DFT results

[r2SCAN] Pr6N3S4Br (Pnma): me* = 2.00 mₑ
[LAK] Tl2AgRhH6 (P-3m1): me* = 0.50 mₑ
[r2SCAN] Ba2PdSe (R-3m): me* = 0.32 mₑ
[r2SCAN+rVV10] CsLiB2Cl8 (R-3): me* = 2.00 mₑ
[r2SCAN+D3(BJ)] ScSb3SeTe5 (Pm): me* = 0.26 mₑ
[GLLB-SC] demicheleite-(Br) (BiSBr), +3.6% biaxial strain parallel to (010), zero out-of-plane strain: me* = 0.49 mₑ
[r2SCAN] ScCa2TaO6 (Fm-3m), same cell size and shape as ScPb2TaO6: me* = 0.59 mₑ
[WC] LiTaTe2 (P6_3/mmc): me* = 0.41 mₑ
[r2SCAN+rVV10] LiAg2SbSe4 (I-4): me* = 0.17 mₑ
[PBEsol] RbTlO2 (R3m): me* = 0.28 mₑ
[r2SCAN] MgTaOsAl (F-43m): me* = 0.40 mₑ
[r2SCAN+rVV10] K4Os2OCl10 (I4/mmm): me* = 8.90 mₑ